Calculated properties

La3UZr2N6 in C2/m was studied in r2SCAN, where its magnetic moment per atom equals 0.0 μ_B/atom.
xenotime-type europium arsenate was studied in r2SCAN, where its ρ equals 5.85 g cm⁻³.
Within r2SCAN+rVV10, C10H16O5 in P21 is found to have an a-axis hole effective mass of 11 mₑ and a hole eff. mass (b direction) of 16 mₑ.
Within r2SCAN, Sr2Cu5Al5 in Amm2 is found to have an imaginary dielectric function ε$_2$ (interband only) at 3 eV of 13 and an imaginary dielectric function ε$_2$ (interband only) at 5 eV of 5.0.
Bi$_2$SeS$_2$ in #71 was studied in r2SCAN with spin–orbit coupling (remark: The undoped crystal's own electrons and holes change the coefficient by 10 μV/K or more up to 10¹⁹ per cm³ at 600 K and up to 10²⁰ at 900 K, and the second set's often at heavier doping and lower temperature too. Those values, of which some even have their sign reversed, hang on the gap, and on giving electrons and holes the same relaxation time. r2SCAN usually makes a gap too narrow. HSE06 gives these bands a gap of 0.41 eV), where its undoped conductivity σ divided by scattering time τ at room temperature equals 0.0050 ×10¹⁸ per Ω m s, its undoped conductivity σ divided by scattering time τ at 600 K equals 0.36 ×10¹⁸ per Ω m s and its undoped conductivity σ divided by scattering time τ at 900 K equals 2.0 ×10¹⁸ per Ω m s.
Positive charge carriers (holes) in β-sodium borohydride in #137 was studied in HSE06 with spin–orbit coupling, where its Seebeck coefficient at 600 K and a carrier concentration of 1e+18 cm⁻³ equals 779 uV/K, its Seebeck coefficient at 600 K and a carrier concentration of 1e+19 cm⁻³ equals 581 uV/K, its Seebeck coefficient at 600 K and a carrier concentration of 1e+20 cm⁻³ equals 384 uV/K and its Seebeck coefficient at 600 K and a carrier concentration of 1e+21 cm⁻³ equals 203 uV/K.
Within r2SCAN+rVV10, the random-alloy phase of Ga$_x$Mn$_{1-x}$Sb (x = 0.733) in #216 is found to have a mean absolute spin magnetic moment within Mn atomic spheres of 4.06 μ_B and a mean absolute spin magnetic moment within Sb atomic spheres of 0.07 μ_B.
Ga$_2$V$_3$O$_8$ in #15 was studied in r2SCAN+U, where its nearest-neighbour Ga–O distance equals 1.83 Å and its nearest-neighbour V–O distance equals 1.88 Å.
A C monovacancy in C$_6$H$_4$CsNO$_3$ in #14 (4e site (0.49, 0.0, 0.66)) was studied in r2SCAN+rVV10 with HSE06 band edges (remark: further charges may be stable), where its (0/+) thermodynamic transition level above the valence band edge equals 0.96 eV and its donor ionization energy (0/+) equals 2.81 eV.
AlSe$_2$ in #194 was studied in LDA (remark: doubtful), where its DOS within ~0.2 eV of E$_F$ equals 0.370 states/eV per atom.
Within r2SCAN+rVV10, Sc$_4$C$_2$F$_3$ in #164 is found to have a B$_0$ of 75 GPa.
Within r2SCAN+rVV10, La$_8$GeSe$_7$ in #225 is found to have a nearest-neighbour La–Ge distance of 3.01 Å and a nearest-neighbour La–Se distance of 3.05 Å.